At the DFT (LDA) level, MoW2N3 [R32] shows a cell volume V (hexagonal axes, 18 atoms) of 178.2 Å³.
At the DFT-r2SCAN level, ZnAlPS [Pmc21] shows a volume of the unit cell (16 atoms) of 321.1 Å³.
According to PET-OMAD-S (machine-learned potential), AsIn2Sb [No. 156] has a conventional cell volume of 125.5 Å³ and a number of formula units Z of 1.
At the DFT-PBE level, AlN shows a volume of the conventional unit cell of 42.52 Å³, a number of formula units Z of 2 and a volume per atom of 10.63 Å³.
At the DFT-r2SCAN level, Zr4AlC3 [P63/mmc] shows a cell volume (16 atoms) of 244.5 Å³.
At the DFT-HSE06 level, PdAu2Zn2 [R-3m] shows a conventional cell volume (hexagonal axes, 15 atoms) of 234.6 Å³.
According to PET-MAD-S 1.6 (machine-learned potential), HgLa4Pt6Sn8Zn [No. 121] has a volume of the unit cell of 924.6 Å³ and a number of formula units Z of 2.
At the HISS level, HgBe4Se2Te3 [R3m] shows a unit cell volume (hexagonal axes) of 669.9 Å³ and a number of atoms in the cell of 30.
At the DFT-PBEsol level, TiPdSi [P-62m] shows a volume of the conventional unit cell (9 atoms) of 130.5 Å³.
According to TM, HfZr2Co3Zn3In3 [Imm2] (remark: doubtful: the cell isn't fully relaxed) has a unit cell volume of 379.6 Å³, a number of formula units Z of 2 and a volume per atom of 15.82 Å³.
According to DFT-PBEsol, Fe [No. 225] (remark: doubtful) has a unit cell volume of 39.45 Å³ and a number of atoms in the cell of 4.
According to Stillinger-Weber (force field), CdHg2Se3TeZn [No. 8] has a unit cell volume of 448.1 Å³ and a number of formula units Z of 2.
According to DFT-PBEsol, Ag3S8Sc3V [No. 166] has a conventional cell volume (hexagonal axes, Z = 3) of 861.7 Å³.
At the DFT-r2SCAN level, As2Bi7Fe2Na8 [No. 139] shows a unit-cell volume of 988.8 Å³, a number of atoms in the cell of 38 and a volume per atom of 26.02 Å³.
At the r2SCAN+rVV10 level, ordered K0.5Li0.5GaSb [No. 156] shows a volume of the conventional unit cell of 159.3 Å³ and a number of atoms in the cell of 6.
According to DFT-r2SCAN, CGe3 [No. 12] has a unit cell volume (Z = 4) of 270.9 Å³ and a volume per atom of 16.93 Å³.
According to DFT-r2SCAN, CMn2Si2Zr2 [No. 139] (remark: doubtful) has a volume of the conventional unit cell (Z = 2) of 209.3 Å³.
According to DFT-PBEsol, AsBePPb [No. 24] has a cell volume V of 346.8 Å³ and a number of atoms in the cell of 16.
At the mBEEF level, Si2Ta3Ti [No. 42] shows a unit cell volume (24 atoms) of 371.4 Å³.
According to r2SCAN+rVV10, Na2Ni(C3H2O3N3)4·6H2O [No. 2] has a unit cell volume of 580.4 Å³, a number of atoms in the cell of 65 and a volume per atom of 8.930 Å³.
According to DFT-HSE06, FeAl [Pm-3m] (remark: doubtful: this method may have relaxed the cell to another structure than the given one) has a volume of the unit cell of 27.23 Å³ and a number of formula units Z of 1.
According to DFT-HSE06, Co2Ni2SnY [No. 65] has a unit-cell volume of 193.0 Å³, a number of formula units Z of 2 and a volume per atom of 16.08 Å³.
At the DFT-r2SCAN level, Cd2SiTe4 [No. 121] shows a cell volume of 489.2 Å³, a number of atoms in the cell of 14 and a volume per atom of 34.94 Å³.
At the DFT-PBEsol level, In3NiPd [No. 164] shows a volume of the unit cell (10 atoms) of 185.0 Å³ and a volume per atom of 18.50 Å³.
At the DFT-PBEsol level, SiTaZr [No. 139] shows a cell volume V of 212.5 Å³ and a number of formula units Z of 4.
According to DFT-r2SCAN, B2O5Pb2 [No. 1] has a unit-cell volume (27 atoms) of 365.0 Å³.
According to DFT (LDA), RuSi2 [No. 225] has a unit-cell volume (Z = 4) of 176.2 Å³.
According to DFT-r2SCAN, Fe5Pd7 [P4/mmm] has a unit cell volume (12 atoms) of 167.2 Å³.
At the MS2 level, tongbaite (C2Cr3) shows a cell volume (20 atoms) of 176.4 Å³.
According to MACE-MPA-0 (machine-learned potential), L12 Al3Zr has a unit-cell volume (4 atoms) of 68.59 Å³.
At the r2SCAN+rVV10 level, Bi4GeHg2 [No. 139] shows a volume of the conventional unit cell of 409.5 Å³ and a number of formula units Z of 2.
At the MACE-MPA-0 (machine-learned potential) level, AlN2Sc [No. 12] shows a cell volume of 241.0 Å³ and a number of formula units Z of 6.